Computed values

formula, symmetry, case, theory, remark, magnetization M [μB/atom]
MgSn3As2Br2, "P-3m1, No. 164", -, r2SCAN+rVV10, -, 0.00
Na3Pu2F8, Cmmm, -, r2SCAN+U, -, 0.85
Y2Cr3S12, P-1, -, HSE, -, 0.00
LaGe, Cmcm, -, r²SCAN, -, 0.00
Ti2AlN, P63/mmc, -, HSE, -, 0.00
Rb2MnCl6, "Fm-3m, No. 225", noncollinear tetrahedral spin configuration, HSE, -, 0.00
Cd2MnS3, Cm, -, r²SCAN, -, 0.00
CdZn3Ga4Sb4Te4, "Cm, No. 8", -, r2SCAN+rVV10, -, 0.00
Lu3C2, "P-3m1, No. 164", -, r2SCAN+D4, the magnetic order is undecided, 0.18
Fe2CoSn, "F-43m, No. 216", -, HSE, -, 1.89
LiMg6Ga, Amm2, -, r²SCAN, -, 0.00
V3S5Se, P3m1, on the lattice of Mo3S5Se, r2SCAN+D3(BJ), -, 0.33
MnCrVO4, "Imma, No. 74", -, r2SCAN+U, -, 0.14
UCoSiC, P4/nmm, -, r²SCAN, -, 0.00
AgInVF6, "F-43m, No. 216", -, LDA+U, -, 0.11
SrLa2CuO5, "C2/m, No. 12", -, r²SCAN, -, 0.00